We ran r²SCAN on LiPrSn$_{2}$ in Cmcm and found that its average interband contribution to Im(ε) in the 800–2500 nm range is 33.
We ran r²SCAN+rVV10 on Y$_{6}$Sn$_{2}$SbTe$_{3}$ in C2/m and found that its closest Y–Sn contact distance is 3.01 angstrom, its closest Y–Sb contact distance is 3.05 angstrom and its closest Y–Te contact distance is 3.14 angstrom.
When electrons in DyIrSi$_{3}$ in I4mm is calculated with HSE, the Seebeck coefficient α for a doping density of 1e+18/cm³ at 300 K is 2 μV K⁻¹, the Seebeck coefficient α for a doping density of 1e+19/cm³ at 300 K is 2 μV K⁻¹, the Seebeck coefficient α for a doping density of 1e+20/cm³ at 300 K is 2 μV K⁻¹ and the Seebeck coefficient α for a doping density of 1e+21/cm³ at 300 K is 3 μV K⁻¹.
When Li$_{2}$FeSiO$_{4}$ in Pmn2$_{1}$ is calculated with r²SCAN+U and HSE06 (remark: signs depend on the cell's orientation), the e15 coefficient is -0.24 C/m², the e24 coefficient is -0.30 C/m², the e31 coefficient is -0.52 C/m², the e32 coefficient is -0.47 C/m² and the e33 coefficient is 1.11 C/m².
We ran r²SCAN on ScRh$_{2}$Sb in P4/mmm and found that its PDOS(E$_{F}$) of scandium 3d orbitals per eV per atom of Sc is 0.48, its PDOS(E$_{F}$) of rhodium 4d orbitals per eV per atom of Rh is 0.75, its PDOS(E$_{F}$) of antimony 5s orbitals per eV per atom of Sb is 0.080 and its PDOS(E$_{F}$) of antimony 5p orbitals per eV per atom of Sb is 0.45.
We ran r²SCAN on a neutral oxygen-site vacancy in Sc$_{3}$BO$_{6}$ in Cmc2$_{1}$ (O-rich conditions) and found that its formation energy E$_{f}$ is 6.4 eV.
We ran HSE on Co$_{3}$O$_{5}$F in Pmn2$_{1}$ and found that its calculated VBM–CBM gap is 0.5 eV.
When AlB$_{2}$ in P6/mmm is calculated with r²SCAN+D3(BJ)-ATM, the N(E) within ~0.2 eV of E$_{F}$ is 0.115 states/eV per atom.
When WCo3 in Pm-3m is calculated with r²SCAN, the bulk modulus B$_{0}$ is 294 GPa.
We ran r²SCAN on Na2Sc2TeS6 in C2/m and found that its convex hull distance ΔE$_{hull}$ is 34 meV atom⁻¹, its atomization energy per atom is 4.18 eV per atom, its ρ is 3.05 g cm⁻³ and its formation energy E$_{f}$ calculated with spin–orbit coupling (SOC) is -1.429 eV per atom.
We ran r²SCAN on ZrFe4Ga in F-43m and found that its principal EFG component V$_{zz}$ at the Zr site is 0.00 ×10²¹ V/m², its principal EFG component V$_{zz}$ at the Fe site is -8.31 ×10²¹ V/m², its η of the EFG at Fe is 0.00 and its principal EFG component V$_{zz}$ at the Ga site is 0.00 ×10²¹ V/m².
When gallium-site gold in rock-salt GaTe (1 in every 16 substituted) is calculated with HSE (remark: doubtful), the energy of substitution is 0.3 eV.
When Y$_{3}$Rh$_{2}$IrZn$_{3}$ in P$\bar{6}$2m is calculated with r²SCAN, the N(E$_{F}$) is 0.47 per eV per atom.
When Cs$_{4}$NpO$_{5}$ in I4 is calculated with r²SCAN+U, the convex hull distance ΔE$_{hull}$ is 54 meV atom⁻¹ and the ρ is 5.85 g cm⁻³.
When MgZn$_{3}$Zr$_{4}$Rh$_{4}$ in I4mm (-2.4% axial strain in the [001] direction) is calculated with GGA-PBEsol, the lowest zone-center optical phonon frequency (negative if imaginary) is 49.91 cm⁻¹.
When Pd3Pt2Ni3 in R3m (at 16 GPa) is calculated with EAM (force field), the atomic volume is 12 Å³/atom.
We ran r²SCAN on Mg$_{5}$Au$_{6}$Ga in Immm and found that its abs. cross section per particle volume (small sphere in water, 400–700 nm) is 7.7 μm²/μm³ and its abs. cross section per particle volume (small sphere in water, 700–1350 nm) is 2.2 μm²/μm³.
We ran r²SCAN on Tc$_{9}$Al$_{10}$Ge$_{8}$ in I4mm and found that its ρ is 7.54 g cm⁻³, its energy relative to the most stable decomposition products is 6 meV atom⁻¹, its atomization energy per atom is 5.03 eV per atom and its electronic density of states at the Fermi level N(E$_{F}$) is 0.20 per eV per atom.
When ordered Ba$_{0.5}$Sr$_{0.5}$O$_{2}$ in Cmmm (+1% equibiaxial strain in (100)) is calculated with DFT-LDA (remark: without LO-TO splitting), the maximum zone-center phonon frequency (no LO-TO splitting) is 947 cm⁻¹.
We ran evGW0@PBEsol on Cs$_{2}$Hg$_{2}$S$_{3}$ in C2/m and found that its calculated min. direct gap is 1.575 eV.
When HfFe$_{2}$Al in P4/mmm (33% unlike-species pairs, P4/mmm ordering) is calculated with GGA-PBEsol, the magnetic moment per atom is 0.1 μ_B/atom.
We ran r²SCAN on Li$_{2}$UTi$_{2}$Se$_{6}$ in C2/m and found that its PDOS(E$_{F}$) of uranium 6d orbitals per eV per atom of U is 0.16, its PDOS(E$_{F}$) of uranium 5f orbitals per eV per atom of U is 0.54, its PDOS(E$_{F}$) of titanium 3d orbitals per eV per atom of Ti is 1.17 and its PDOS(E$_{F}$) of selenium 4p orbitals per eV per atom of Se is 0.074.
We ran r²SCAN on the (110) surface of Ir$_{4}$RhAl$_{5}$ in P4/mmm (6.3-Å-thick slab) and found that its average distance from each atom to its closest neighbor is 2.552 angstrom, its distance between the top and bottom atomic planes of the slab is 4.405 angstrom and its separation of the closest pair of atoms is 2.515 angstrom.
We ran r²SCAN on Y$_{2}$Cu$_{5}$Zn$_{12}$ in R$\bar{3}$m and found that its closest Cu–Zn contact distance is 2.50 angstrom, its minimum Cu–Cu interatomic distance is 2.56 angstrom and its closest Y–Cu contact distance is 3.02 angstrom.